According to r2SCAN meta-GGA, Ag3(NO3)2(N3) (Cmc21, No. 36) has a volume of the unit cell of 717.4 Å³ and a number of atoms in the cell of 56. According to PET-MAD-S 1.6 (machine-learned potential), Ga2CS (R3m, No. 160) has a unit cell volume (hexagonal axes, Z = 3) of 191.9 Å³.